Simulation summary

Crystal  Space group  Case  Method  Remark  Result
GeB3  Imma, #74  p-type conduction  HSE06 with spin–orbit coupling  -  Seebeck coefficient at 900 K (doping 1e+18 per cm³) 767 μV/K; Seebeck coefficient at 900 K (doping 1e+19 per cm³) 569 μV/K; Seebeck coefficient at 900 K (doping 1e+20 per cm³) 371 μV/K; Seebeck coefficient at 900 K (doping 1e+21 per cm³) 180 μV/K
CuAlS2O8  C2/m, #12  n-type carriers  HSE06 with spin–orbit coupling  -  Seebeck coefficient at 900 K (doping 1e+18 per cm³) -573 μV/K; Seebeck coefficient at 900 K (doping 1e+19 per cm³) -376 μV/K; Seebeck coefficient at 900 K (doping 1e+20 per cm³) -189 μV/K
ordered CaSe0.5S0.5  P4/nmm, #129  n-type carriers  r2SCAN with spin–orbit coupling  -  Seebeck coefficient at 900 K (doping 1e+18 per cm³) -643 μV/K; Seebeck coefficient at 900 K (doping 1e+19 per cm³) -445 μV/K; Seebeck coefficient at 900 K (doping 1e+20 per cm³) -252 μV/K; Seebeck coefficient at 900 K (doping 1e+21 per cm³) -93 μV/K
ScYO3  Ibca, #73  n-type carriers  r2SCAN with spin–orbit coupling  -  Seebeck coefficient at 900 K (doping 1e+18 per cm³) -664 μV/K; Seebeck coefficient at 900 K (doping 1e+19 per cm³) -467 μV/K; Seebeck coefficient at 900 K (doping 1e+20 per cm³) -276 μV/K; Seebeck coefficient at 900 K (doping 1e+21 per cm³) -123 μV/K
Ga4MgO7  C2/c, #15  n-type carriers  HSE06 with spin–orbit coupling  -  Seebeck coefficient at 900 K (doping 1e+18 per cm³) -498 μV/K; Seebeck coefficient at 900 K (doping 1e+19 per cm³) -302 μV/K; Seebeck coefficient at 900 K (doping 1e+20 per cm³) -128 μV/K
TiAl2CaO6  C2/c, #15  p-type conduction  HSE06 with spin–orbit coupling  The holes are so heavy that they may hop rather than move in bands, which the calculation assumes  Seebeck coefficient at 900 K (doping 1e+18 per cm³) 850 μV/K; Seebeck coefficient at 900 K (doping 1e+19 per cm³) 651 μV/K; Seebeck coefficient at 900 K (doping 1e+20 per cm³) 453 μV/K; Seebeck coefficient at 900 K (doping 1e+21 per cm³) 256 μV/K
CuErSrS3  Cmcm, #63  n-type carriers  r2SCAN with spin–orbit coupling  -  Seebeck coefficient at 900 K (doping 1e+18 per cm³) -588 μV/K; Seebeck coefficient at 900 K (doping 1e+19 per cm³) -390 μV/K; Seebeck coefficient at 900 K (doping 1e+20 per cm³) -201 μV/K; Seebeck coefficient at 900 K (doping 1e+21 per cm³) -64 μV/K
CsAlF4·2H2O  C2/c, #15  n-type carriers  HSE06 with spin–orbit coupling  -  Seebeck coefficient at 900 K (doping 1e+18 per cm³) -547 μV/K; Seebeck coefficient at 900 K (doping 1e+19 per cm³) -350 μV/K; Seebeck coefficient at 900 K (doping 1e+20 per cm³) -166 μV/K
Mg(NO3)2·2H2O  P2_1/c, #14  n-type carriers  HSE06 with spin–orbit coupling  -  Seebeck coefficient at 900 K (doping 1e+18 per cm³) -795 μV/K; Seebeck coefficient at 900 K (doping 1e+19 per cm³) -596 μV/K; Seebeck coefficient at 900 K (doping 1e+20 per cm³) -398 μV/K; Seebeck coefficient at 900 K (doping 1e+21 per cm³) -200 μV/K
Ba3In2P4O16  P2_1/c, #14  n-type carriers  r2SCAN with spin–orbit coupling  -  Seebeck coefficient at 900 K (doping 1e+18 per cm³) -554 μV/K; Seebeck coefficient at 900 K (doping 1e+19 per cm³) -357 μV/K; Seebeck coefficient at 900 K (doping 1e+20 per cm³) -173 μV/K
CdMgSi2As4  I-4, #82  p-type conduction  HSE06 with spin–orbit coupling  -  Seebeck coefficient at 900 K (doping 1e+18 per cm³) 688 μV/K; Seebeck coefficient at 900 K (doping 1e+19 per cm³) 491 μV/K; Seebeck coefficient at 900 K (doping 1e+20 per cm³) 305 μV/K; Seebeck coefficient at 900 K (doping 1e+21 per cm³) 146 μV/K
ordered Cd0.5Zn0.5Te  R3m, #160  p-type conduction  r2SCAN with spin–orbit coupling  -  Seebeck coefficient at 900 K (doping 1e+18 per cm³) 602 μV/K; Seebeck coefficient at 900 K (doping 1e+19 per cm³) 412 μV/K; Seebeck coefficient at 900 K (doping 1e+20 per cm³) 229 μV/K; Seebeck coefficient at 900 K (doping 1e+21 per cm³) 86 μV/K